With r²SCAN, we obtain for Np5PS4 (I4/m) a magnetization M of 0.00 μ_B/atom.
With r2SCAN+rVV10, we obtain for Bi$_{5}$In$_{5}$Sn$_{2}$ (C2/m) a Fermi-level DOS projected onto In 5s orbitals (per eV per In atom) of 0.12, a Fermi-level DOS projected onto In 5p orbitals (per eV per In atom) of 0.33, a Fermi-level DOS projected onto Sn 5s orbitals (per eV per Sn atom) of 0.095, a Fermi-level DOS projected onto Sn 5p orbitals (per eV per Sn atom) of 0.41, a Fermi-level DOS projected onto Bi 6s orbitals (per eV per Bi atom) of 0.041 and a Fermi-level DOS projected onto Bi 6p orbitals (per eV per Bi atom) of 0.54.
Calculations on a neutral Au vacancy in CaAuGa (Pnma) (Au-rich) with r²SCAN yield an E$_{f}$ (unrelaxed) of 2.24 eV.
Calculations on MoPt$_{2}$Zn (P4/mmm) with r²SCAN yield a free-carrier plasma frequency of 4.61 eV, a Fermi-surface rms average of v$_{F}$ of 4.90 ×10⁵ m/s, a λ × ρ$_{0}$ of 14.1 ×10⁻¹⁶ Ω m², a ħω_p,min of 4.43 eV, a max. plasma freq. of 4.94 eV and a figure of merit ρλ along the optimal transport axis of 13.0 ×10⁻¹⁶ Ω m².
With PET-OMat-S (machine-learned potential), we obtain for TiNi5Sb (P4/mmm) a heat of formation of -0.29 eV per atom.
With r2SCAN+U, we obtain for BaF$_{8}$Fe$_{2}$ (C2) a magnetization M of 0.00 μ_B/atom.
Calculations on Au$_{6}$Ba$_{2}$BiSi (R$\bar{3}$m) with r²SCAN yield a DOS at the Fermi level of 0.25 per eV per atom.
Calculations on BiMg$_{14}$Zr (P$\bar{6}$m2) with r²SCAN yield a calculated E$_{gap}$ with SO coupling of 0.00 eV.
With r2SCAN+rVV10, we obtain for Mo$_{3}$S$_{2}$Se$_{2}$Te$_{2}$ (P3m1) a calculated E$_{gap}$ with SO coupling of 0.00 eV.
With Boltzmann equation in r2SCAN, we obtain for iron diboride (Pnma) a ratio of coherence conductivity κ$_{c}$ to total lattice thermal conductivity κ$_{L}$ at room temperature (BTE with the r2SCAN functional) of 0.40 %, a highest-to-lowest directional ratio of lattice thermal conductivity κ$_{l}$ at room temperature obtained by solving the BTE with r2SCAN force constants of 1.13, a r2SCAN BTE phonon thermal conductivity κ$_{ph}$ in the direction of poorest heat conduction at room temperature of 50.58 W m-1 K-1, a mean phonon Γ/ω at room temperature (r2SCAN BTE) of 0.41 % and an isotropic average of the lattice thermal conductivity tensor at room temperature (Boltzmann transport, r2SCAN meta-GGA) of 53.07 W m-1 K-1.
Calculations on AsOYZn (R$\bar{3}$m) with GGA-PBEsol yield a volume per atom of 17.0 Å^3/atom.
Calculations on ordered In$_{0.5}$Ga$_{0.5}$P$_{0.5}$Sb$_{0.5}$ (P2$_{1}$/m) with r²SCAN yield a lowest optical phonon frequency at Γ (imaginary shown as negative) of 27.54 cm^-1.
With r²SCAN, we obtain for CaCu$_{2}$La$_{2}$ (P4/mbm) a ρλ along the worst axis of 20.4 ×10⁻¹⁶ Ω m².
With SevenNet-l3i5 (machine-learned potential), we obtain for ordered Cd$_{0.5}$Hg$_{0.5}$Se$_{0.75}$Te$_{0.25}$ (P3m1) a lowest optical phonon frequency at Γ (imaginary shown as negative) of 19.96 cm^-1.
With HSE, we obtain for ScPdP (F-43m) (on the lattice of ScPdAs) a calculated band gap of 0.91 eV.
With r²SCAN, we obtain for a neutral $\mathrm{In_{Co}}$ center in CoIn$_{2}$Sc$_{3}$ (P4/mmm) (24 atoms per supercell, pure elements as reference) (remark: doubtful) a ΔE$_{f}$ of 0.49 eV.
With r²SCAN, we obtain for the yttrium manganese aluminum carbide YMn₂Al₂C (P4/mmm) a modulus of rigidity of 75.5 GPa, a modulus of elasticity of 182 GPa, a lateral contraction ratio ν of 0.21, a crystal density of 4.81 g cm⁻³, a hydrostatic bulk modulus of 103 GPa and a universal anisotropic index of 0.05.
With r2SCAN+U, we obtain for NiO$_{6}$TeTi (P$\bar{3}$1c) (evaluated at temperature T = 300 K) a frequency below which phonons contribute 50% of κ$_{L}$ of 72 cm^-1 and a frequency below which phonons contribute 90% of κ$_{L}$ of 195 cm^-1.
Calculations on NbNiCuAl (P-6m2) with r2SCAN+SOC yield a volume per atom of 13.8 Å^3/atom.
With r²SCAN, we obtain for a (101) slab of CCo$_{2}$RuSc (P4/mmm) (top layer ScCoC, then CoRu) a work function φ of 3.42 eV.
Calculations on Bi$_{2}$OS$_{2}$ (P4/nmm) with r2SCAN+rVV10 yield a κ$_{L}$ along the highest-κ direction at room temperature (r2SCAN, BTE) of 3.90 W m-1 K-1.
Calculations on BiIn$_{2}$O$_{8}$Te (Cmmm) with r²SCAN yield a volume-normalised absorption cross-section of a small spherical particle in water over 400–700 nm of 9.3 μm²/μm³ and a volume-normalised absorption cross-section of a small spherical particle in water over 700–1350 nm of 13 μm²/μm³.
Calculations on Bi$_{2}$K$_{3}$TbTe$_{6}$ (C2/m) with HSE (remark: 4f levels left out) yield a calculated minimum direct energy gap of 2.48 eV.
Calculations on Np$_{3}$O$_{12}$RbTl$_{4}$ (Im$\bar{3}$m) with r²SCAN yield a volume per atom of 17.2 Å^3/atom.
With r²SCAN, we obtain for Cu$_{12}$GeZn$_{3}$ (P4/mmm) an ε′(633 nm) of -15 and an optical dielectric constant (imaginary part, 633 nm) of 6.0.
With r²SCAN, we obtain for FeIr$_{4}$Rh$_{2}$Ru (P4/mmm) a bulk modulus B$_{0}$ of 311 GPa.
Calculations on Al$_{47}$MnSc$_{16}$ (I4/mmm) with GGA-PBEsol yield a crystal density of 3.15 g cm⁻³, an energy relative to the most stable decomposition products of 8 meV/atom and a density of states at the Fermi level of 0.35 per eV per atom.
Calculations on YNiSn (P-62m) with r²SCAN yield a magnetization M of 0.00 μ_B/atom.
With r2SCAN+rVV10, we obtain for CsRb2SrCl5 (Immm) an electron effective mass along [100] of 0.46 m₀, an electron effective mass m$_{e}$* along the c direction of 0.47 m₀ and an electron effective mass along the b axis of 0.50 m₀.
With DFT-LDA, we obtain for Sb2As2Te3 (Pm) (at 3 GPa) a DOS within ~0.4 eV of E$_{F}$ of 0.191 states/eV per atom.
With r2SCAN + spin-orbit coupling, we obtain for positive charge carriers (holes) in Ca$_{3}$CrN$_{4}$ (Pnma) an absolute Seebeck coefficient S(T = 600 K) at doping level N = 1e+18 cm⁻³ of 683 uV/K, an absolute Seebeck coefficient S(T = 600 K) at doping level N = 1e+19 cm⁻³ of 485 uV/K, an absolute Seebeck coefficient S(T = 600 K) at doping level N = 1e+20 cm⁻³ of 289 uV/K and an absolute Seebeck coefficient S(T = 600 K) at doping level N = 1e+21 cm⁻³ of 114 uV/K.
With r²SCAN, we obtain for Au$_{6}$Ca$_{2}$Zn$_{3}$ (R$\bar{3}$c) an absolute value of eQV_zz/h at the zinc nucleus of 14.2 MHz and a highest pure quadrupole resonance frequency of zinc of 3.87 MHz.